Calculated properties

formula  symmetry  functional  result
hexagonal SnZnSSe  P-6m2  rev-vdW-DF2  cell volume (8 atoms) 233.6 Å³
tetragonal Ti2Cu  I4/mmm  DFT-PBEsol  cell volume (Z = 2) 88.99 Å³